Calculated properties

- In2CdPbTe4 in R3m, No. 160: r2SCAN+rVV10 formation enthalpy -0.39 eV atom⁻¹